Calculated properties

Zr5Ni3 in P4/mmm | HSE06 | volume of the conventional unit cell (Z = 1) 144.2 Å³
KNi2In6Ga3 in P6/mmm | r2SCAN | volume of the conventional unit cell (Z = 1) 254.0 Å³
Hg2OBr2 in P-1 | HSE06 | volume of the conventional unit cell 314.8 Å³ | number of formula units Z 2
KPr3Te4 in P63/mmc | r2SCAN+rVV10 | volume of the conventional unit cell (Z = 2) 559.5 Å³
Pb2Zn2SeSTe2 in Pm | r2SCAN | volume of the conventional unit cell 231.2 Å³ | number of formula units Z 1 | volume per atom 28.90 Å³
Ge2H2Cl4 in P21/c | LDA | volume of the conventional unit cell (16 atoms) 308.7 Å³ | volume per atom 19.29 Å³
LiAgSnF6 in P-31c | r2SCAN | volume of the conventional unit cell 237.8 Å³ | number of formula units Z 2
SbSiSe3 in R-3 | rev-vdW-DF2 | volume of the conventional unit cell (hexagonal axes) 792.9 Å³ | number of atoms in the cell 30 | volume per atom 26.43 Å³
TiIr4Ge3 in I4/mmm | BEEF-vdW | volume of the conventional unit cell 241.6 Å³ | number of formula units Z 2
Nb4AlSnC2 in P-6m2 | PBEsol | volume of the conventional unit cell 119.4 Å³ | number of formula units Z 1
Na2InSbI3Br3 in P1 | PBEsol | volume of the conventional unit cell (Z = 1) 362.9 Å³
Fe2CrW2N5 in R3m | r2SCAN | volume of the conventional unit cell (hexagonal axes) 290.1 Å³ | number of formula units Z 3
Li4Sn3O8 in R-3m | r2SCAN | volume of the conventional unit cell (hexagonal axes, Z = 3) 510.3 Å³
LiYbAg2P2 in P-3m1 | HSE06 | volume of the conventional unit cell (Z = 1) 106.8 Å³
Mg2SeTe in P4/mmm | r2SCAN | volume of the conventional unit cell 94.13 Å³ | number of formula units Z 1 | volume per atom 23.53 Å³
LaRhC2 in Cc | r2SCAN | volume of the conventional unit cell 242.9 Å³ | number of atoms in the cell 16 | volume per atom 15.18 Å³